Calculated properties

- NaCl: SevenNet-0 (machine-learned potential) unit-cell volume 184.0 Å³, number of atoms in the cell 8
- Al5Ga2P7 (R3m): DFT-r2SCAN unit-cell volume (hexagonal axes) 857.6 Å³, number of formula units Z 3
- TiAg2MgSe4 (I-4): DFT-r2SCAN unit-cell volume 417.1 Å³, number of atoms in the cell 16, volume per atom 26.07 Å³
- Rh3Sr4LiH12 (Im-3m): DFT-r2SCAN unit-cell volume 437.2 Å³, number of atoms in the cell 40, volume per atom 10.93 Å³
- Ca4GeS5 (I4): PET-OMat-S (machine-learned potential) unit-cell volume (20 atoms) 462.0 Å³
- AuSmAs2 (Pnma): DFT-r2SCAN unit-cell volume (Z = 4) 342.1 Å³
- InBPSb (R3m): DFT-r2SCAN unit-cell volume (hexagonal axes) 517.7 Å³, number of atoms in the cell 24
- Hf5B2 (P-6m2): DFT-r2SCAN unit-cell volume 119.4 Å³, number of atoms in the cell 7
- D022 Al3V: DFT-PBE unit-cell volume (8 atoms) 118.4 Å³
- V2TiHg6S6 (R-3): DFT-r2SCAN unit-cell volume (hexagonal axes, 45 atoms) 1020 Å³, volume per atom 22.67 Å³
- CsKS (P42/mmc): PBEsol+D3(BJ) unit-cell volume (Z = 2) 219.7 Å³
- PdRh3Ca2Sb4 (P-4m2): DFT-r2SCAN unit-cell volume 216.2 Å³, number of atoms in the cell 10
- CuLaOTe (P4/nmm): r2SCAN+D3(BJ)-ATM unit-cell volume (8 atoms) 161.2 Å³
- ZnCaSr4 (P4/mmm): HISS unit-cell volume (Z = 1) 277.5 Å³
- Ti2ScLi3S6 (P-1): DFT-r2SCAN unit-cell volume 403.4 Å³, number of atoms in the cell 24
- Mo3Ti2ZrN6 (P3m1): SevenNet-l3i5 (machine-learned potential) unit-cell volume (Z = 1) 125.6 Å³, volume per atom 10.47 Å³